Q: What does PET-OMat-S (machine-learned potential) give for Al2EuGa2 (I4/mmm)?
A: The average volume per atom is 20.4 Å^3/atom.

Q: What does PET-OMat, quasi-harmonic to first order (on a structure that the potential relaxed and DFT didn't) give for DyN2Ta (P6_3/mmc)?
A: The mean linear thermal expansivity at room temperature calculated with a machine-learned force field (MLFF) is 6.1 ×10⁻⁶ K⁻¹, the average coefficient of linear thermal expansion between 300 and 1000 K from a machine-learned interatomic potential is 7.2 ×10⁻⁶ K⁻¹, the mean Grüneisen constant at room temperature using a machine-learned force field is 1.61, the MLIP-predicted coefficient of thermal expansion αa at room temperature is 4.9 ×10⁻⁶ K⁻¹, the linear thermal expansion coefficient along the b axis at room temperature from a machine-learned potential is 4.9 ×10⁻⁶ K⁻¹ and the αc (300 K, MLIP) is 8.4 ×10⁻⁶ K⁻¹.

Q: What does r2SCAN give for FeGeTa (Ima2) (non-spin-polarized)?
A: The shear modulus is 96 GPa and the Young's modulus is 252 GPa.

Q: What does r2SCAN give for B6Y (Pm-3m)?
A: The average volume per atom is 9.8 Å^3/atom.

Task: estimate the r2SCAN result for IrScSi (P-62m).
Answer: E_f -1.18 eV per atom

Q: What does r2SCAN give for K2NiP2 (Cmcm)?
A: The density ρ is 2.63 g/cm3, the cohesion energy is 2.99 eV per atom and the DOS at EF is 0.406 per eV per atom.

Q: What does PBE give for BaDy2CoO5 (Immm) (remark: 4f moments left out)?
A: The total magnetic moment per atom is 0.00 μ_B/atom.

Task: estimate the HSE06 result for Cs2LiSb2Y (P-4m2).
Answer: theoretical energy band gap 2.02 eV

Q: What does r2SCAN give for At6BaTh (R-3)?
A: The density ρ is 6.29 g/cm3 and the signed distance to the hull of all other phases (positive above) is 35 meV/atom.

Q: What does a learned potential, on slabs that it relaxed and DFT didn't give for KS2Tm (R-3m)?
A: The Wulff-averaged surface energy from slabs optimized by a machine learning interatomic potential without DFT relaxation is 0.54 J/m², the surface area share of the dominant form in the equilibrium morphology (slabs relaxed by ML potential, not DFT) is 85 %, the flatness of the Wulff construction from slabs optimized with a machine-learned interatomic potential and not with DFT is 1, the equilibrium crystal shape (ECS) elongation from MLFF-relaxed slabs without DFT relaxation is 1 and the equilibrium morphology sphericity (slabs optimised by ML potential, not by DFT) is 0.84.

Task: estimate the HSE06 result for Cs2SnF4 (I4mm).
Answer: theoretical energy band gap 4.29 eV

Task: estimate the r2SCAN+U result for CoMn2NiO6 (R3).
Answer: shear modulus 97 GPa and Young's modulus 251 GPa